Computed values

At the r2SCAN level, TiNb2Pt (P4_2/mmc) shows an interband ε2 (3 eV) of 14 and an interband ε2 (5 eV) of 13.
According to r2SCAN, PtCu2Ga2 (C2/m) has a field gradient Vzz (Cu) of -1.25 ×10²¹ V/m², a field gradient's asymmetry (Cu) of 0.17, a quadrupole coupling size (Cu) of 6.66 MHz, a highest NQR line (Cu) of 3.35 MHz, a field gradient Vzz (Ga) of -5.35 ×10²¹ V/m² and a field gradient's asymmetry (Ga) of 0.87.
At the HSE06 with spin–orbit coupling level, the InxAl1−xP (x = 0.6875)/AlxGa1−xAs (x = 0.0625) heterojunction on a (001) GaAs substrate shows an electron barrier from the first layer into the second of -0.256 eV, a hole barrier from the first layer into the second of -0.507 eV, a calculated first layer's gap of 2.137 eV and a calculated second layer's gap of 1.373 eV.
At the r2SCAN level, BiOF (P21/c) shows an electrons per atom (filled shells, F 2p) of 5.7 and a band centre from the valence band top (filled shells, F 2p) of -3.45 eV.
At the HSE06 level, NbTaCo (Imma) (remark: doubtful: a missing or small moment may come from starting with too little spin, or none; without LO-TO splitting) shows a top optical phonon of 307 cm⁻¹.
According to r2SCAN, Rh2IrAl3 (P4/mmm) has a density of states within about 0.2 eV of the Fermi level of 0.245 states/eV per atom, a Drude plasma energy (mean over directions) of 4.380 eV, a Drude plasma energy (in the basal plane) of 4.415 eV, a Drude plasma energy (along c) of 4.309 eV, a resistivity times mean free path, ρλ (mean over directions) of 21.09 10⁻¹⁶ Ω m² and a resistivity times mean free path, ρλ (in the basal plane) of 19.88 10⁻¹⁶ Ω m².
According to r2SCAN, SrRhGa3 (I4mm) has an interband ε2 (3 eV) of 6.4 and an interband ε2 (5 eV) of 5.4.
According to HISS, ordered ZnS0.25Se0.5Te0.25 (Pmm2) has a volume of 23 Å³ per atom.
At the PBEsol+DMFT level, YRh2GaSi (P4/nmm) shows a largest lasting moment of a d shell in the paramagnet of 0.023 μB, a largest instantaneous moment of a d shell of 1.172 μB and a mass enhancement of the quasiparticles of 1.037.
At the r2SCAN+U+rVV10 level, V3O7 (trivanadium heptoxide) (P1) shows a volume of 14 Å³ per atom.
According to HSE06, Na on Ca's site next to interstitial H in CaF2 (Fm-3m) has a binding energy (positive if they attract) (Fermi level at the host's own trapped hole's level) of 0.35 eV, a binding energy (positive if they attract) (Fermi level at mid-gap) of 1.07 eV, a binding energy (positive if they attract) (Fermi level at the conduction band's bottom) of -0.34 eV and a binding energy (positive if they attract) (between neutral defects) of 6.26 eV.
At the r2SCAN level, ordered Na1.5Li0.5PuS3 (C2/m) shows a calculated band gap of 0.5 eV.
According to r2SCAN, ZnIn9Bi2 (P4/mmm) has an absorption of a small sphere in water (400 to 700 nm) of 5.8 μm²/μm³ and an absorption of a small sphere in water (700 to 1350 nm) of 1.4 μm²/μm³.
At the r2SCAN shifted to the HSE06 gap level, Sr2AuN (R3m) shows a refractive index at long wavelengths of 2.99, an electronic permittivity of 8.95, a refractive index at 589 nm of 3.84, a birefringence at long wavelengths of 0.066, a birefringence at 589 nm of 0.603 and an onset of direct absorption at 1 per μm of 1.33 eV.
According to r2SCAN, Sc2PdCuGa4 (Amm2) has a colour CIELAB (L*) of 79, a colour CIELAB (a*) of 1, a colour CIELAB (b*) of 4 and a colour CIELAB (C*) of 4.
At the r2SCAN level, YCu3(OH)6Cl3 (P-3m1) (temp. 300 K) shows a lattice thermal conductivity within one 100 nm grain (a) of 2.1 W/(m K) and a lattice thermal conductivity within one 100 nm grain (b) of 2.1 W/(m K).
At the PBEsol level, Te incorporated on the Cl sublattice in elpasolite cesium sodium lanthanum chloride (substituted fraction x = 1/18) shows a net spin moment of the cell of 1 μB and a largest spin moment on one atom of 0.430 μB.
According to revTPSS, Ba4AlSi3 (Pmm2) has a net moment of 0.0 μB per atom.
At the r2SCAN with spin–orbit coupling level, Nb3CrMn2 (P4/mmm) shows an orbital moments (spins along c, Cr) of -0.007 μB, an orbital moments (spins along a, Cr) of -0.005 μB and an orbital moments (spins along a, Mn) of 0.006 μB.
At the DD-r2SCANH level, NaCuSe (Cmme) (-1% biaxial strain parallel to (001)) shows a calculated smallest direct gap of 3.748 eV and a median energy of the optical transitions of 6.669 eV.
According to r2SCAN+rVV10, BaHfSe3 (C2/c) has an electron density of states mass of 0.19 m_e, an effective density of conduction states at 300 K of 2e+18 per cm³, a distance to the next conduction band of 1.57 eV, a hole mass of 0.57 m_e, a hole density of states mass of 1.0 m_e and an effective density of valence states at 300 K of 2.6e+19 per cm³.
At the r2SCAN level, Cs8ZrMo6O24 (C2/m) shows an energy above hull of 0.0 meV/atom, a cohesive energy of 5.29 eV/atom and a density of 4.38 g/cm³.
According to r2SCAN, MnAu6In (C2/m) has a site moments (Mn) of 4.34 μB.
At the r2SCAN+rVV10 level, SrZr2Se4 (Cmcm) shows an absorption of a small sphere in water (400 to 700 nm) of 11 μm²/μm³ and an absorption of a small sphere in water (700 to 1350 nm) of 9.6 μm²/μm³.
At the r2SCAN level, HfNiGe (F-43m) (temp. 300 K) shows a lattice thermal conductivity of 20 W/(m K), an isotopically pure lattice thermal conductivity of 21 W/(m K), a lattice thermal conductivity in 100 nm grains of 8.6 W/(m K), a lattice thermal diffusivity of 8.4 mm²/s, an isochoric heat capacity of 2.35 MJ/(m³ K) and a heat capacity weighted anharmonic linewidth percent of frequency of 0.55.
At the r2SCAN level, MnCoAs2 (Pmc2_1) shows a net moment of 0.0 μB per atom.
According to HSE06, C on B's site next to a vacancy of N in h-BN (P63/mmc) (remark: C_B–v_N can rearrange into a lower defect) has a metastable transition level above valence band (0/-1) of 4.29 eV, a metastable transition level below conduction band (0/-1) of 1.27 eV, a metastable transition level above valence band (-1/-2) of 3.54 eV and a metastable transition level below conduction band (-1/-2) of 2.01 eV.
At the PET-MAD-S 1.6 (machine-learned potential) level, Au2AgZn (P4/mmm) shows a shear modulus (Hill average) of 21.58 GPa, a Young's modulus (Hill average) of 60.63 GPa, an elastic constant C11 of 119.8 GPa, an elastic constant C12 of 96.97 GPa, an elastic constant C13 of 99.87 GPa and an elastic constant C33 of 122.9 GPa.
According to r2SCAN+rVV10, ZnC4N4H2S6 (Pbcn) has a mean Bader basin volume (Zn) of 13.3 Å³, a mean Bader basin volume (C) of 9.0 Å³, a mean Bader basin volume (N) of 13.4 Å³, a mean Bader basin volume (H) of 2.8 Å³ and a mean Bader basin volume (S) of 27.8 Å³.
At the r2SCAN+rVV10 level, ordered NbTe0.5Se1.5 (P3m1) shows a mean Bader charge (Nb) of 1.45 e, a mean Bader charge (Te) of -0.53 e and a mean Bader charge (Se) of -0.79 e.
According to r2SCAN, K2TlNpF8 (I-4m2) has an effective density of valence states at 300 K of 2.4e+20 per cm³, a distance to the next valence band of its spin of 0.14 eV and a distance to the valence top of the other spin of 0.34 eV.
According to r2SCAN, ordered YNi2As1.5P0.5 (P-4m2) has a unscreened plasma energy of free electrons of 3.95 eV, a least unscreened plasma energy over polarisations of 3.05 eV, a lowest plasmon of 18.08 eV, a sunlight absorbed by an opaque piece of 44 %, a daylight through a 10 nm film of 26 % and a width of hyperbolic range of 0.00 eV.